First-principles data

Task: estimate the r²SCAN result for Al2Cu2MgCa (P-3m1, #164).
Answer: conventional cell volume 112.6 Å³ and number of formula units Z 1

Task: estimate the rSCAN result for HYO2 (Pnma, #62).
Answer: conventional cell volume 191.1 Å³, number of formula units Z 4 and volume per atom 11.95 Å³

Task: estimate the r²SCAN result for ZrNiSe2 (P3m1, #156).
Answer: conventional cell volume (Z = 1) 78.16 Å³

Task: estimate the EAM (force field) result for Cu2PtPd5 (I4/mmm, #139).
Answer: conventional cell volume (16 atoms) 223.5 Å³ and volume per atom 13.97 Å³

Q: What does r²SCAN give for TaLa3O7 (Pnma, #62)?
A: The conventional cell volume is 665.3 Å³, the number of atoms in the cell is 44 and the volume per atom is 15.12 Å³.

Q: What does r²SCAN give for Ga2Ca3Ge2 (Immm, #71)?
A: The conventional cell volume (Z = 2) is 335.7 Å³ and the volume per atom is 23.98 Å³.

Task: estimate the r²SCAN result for BeLi2SiTe4 (P1, #1).
Answer: conventional cell volume 471.8 Å³ and number of atoms in the cell 16

Task: estimate the r²SCAN result for ZnCo2Sc3 (P4/mmm, #123) (remark: doubtful).
Answer: conventional cell volume 99.75 Å³ and number of atoms in the cell 6